Computed values

CsAuSe2 (#127), under an applied pressure of 1 GPa by r2SCAN -> calculated smallest direct gap 1.447 eV
HfZrRu (#107) by r2SCAN -> mean interband ε2 from 800 to 2500 nm 30
Li3CuZn2Ge2 (#115) by Meep, on r2SCAN -> wire-grid extinction ratio at 365 nm 34.4 dB, wire-grid transmittance at 365 nm 70 %
MnFe3Sn2(PO4)6 (R3) by r2SCAN+U -> bulk over shear modulus 2.66, longitudinal sound speed 7.26 km/s, transverse sound speed 3.63 km/s, mean sound speed 4.07 km/s, Debye temperature 525 K, minimum lattice thermal conductivity 1.5 W/(m K)
Ca2Ru2Ge2C (#12) by r2SCAN -> resistivity times mean free path along worst axis 67.5 ×10⁻¹⁶ Ω m²
KAl8SnBi2Sb7 (R3m) by r2SCAN -> volume 31.3 Å³/atom
CrCu4Sn (#216) by r2SCAN -> electrons per atom (filled shells, Sn 5p) 3.4, band centre from the Fermi level (filled shells, Sn 5p) -3.79 eV
Al2Si2O5(OH)4 (Cc) by r2SCAN+rVV10 -> shear modulus 25.1 GPa, Young's modulus 65.8 GPa, Poisson ratio 0.31, density 2.65 g/cm³, hydrostatic bulk modulus 54.3 GPa, universal anisotropy index 12; vs observed: density = 2.63 g/cm³ (nacrite); Al2Si2O5(OH)4 (kaolinite, P1): shear modulus = 19.7 GPa, Young's modulus = 51.97 GPa, Poisson's ratio = 0.319, bulk modulus = 47.9 GPa
Li6Mg6GaAlP8 (#216), gap: own, wavelength: 1030, thickness: 500 by r2SCAN with independent particles and r2SCANh's gap, at 1030 nm -> refractive index at 1030 nm, if that lies below the direct gap 2.58, birefringence at 1030 nm, if that lies below the direct gap 0.000
ZrTaP (Pnma) by r2SCAN -> resistivity times mean free path along worst axis 23.2 ×10⁻¹⁶ Ω m²
Mg5Cu4Ag (#123) by r2SCAN -> interband ε2 (3 eV) 4.1, interband ε2 (5 eV) 3.0
orthorhombic Sb2Se3 by r2SCAN+rVV10 -> calculated band gap 1.09 eV; vs observed: band gap = 1.2 eV (300 K)
Rb2AgPSe4 (#2) by r2SCAN+rVV10 -> mean electron effective mass 0.57 m_e
RhAuBi3 (#14) by r2SCAN+rVV10 -> mean Bader charge (Rh) -0.56 e, mean Bader charge (Au) -0.65 e, mean Bader charge (Bi) 0.40 e
La3NiAlS7 (#173), (10-10) surface plane, outermost layer half a layer of Ni, subsurface S by r2SCAN -> moment within spheres of topmost atoms (Ni) 1.27 μB
La2NiRh4P3 (P-4m2) by r2SCAN -> elastic constant (C11) 224 GPa, elastic constant (C12) 112 GPa, elastic constant (C13) 133 GPa, elastic constant (C33) 250 GPa, elastic constant (C44) 72.6 GPa, elastic constant (C66) 47.5 GPa